Calculated properties

crystal & symmetry & functional & bandgap pressure coefficient α_P [meV/GPa] & calculated ∂E_g/∂(ln V) [eV] & calculated V(∂E_g^dir/∂V) [eV] & d ln μ/d ln V of the magnetic moment μ & bulk modulus [GPa] \\
\hline
Bi2NiRuO8 & No. 65 & r2SCAN+U & 22.7 & -3.55 & -3.12 & 0.86 & 157 \\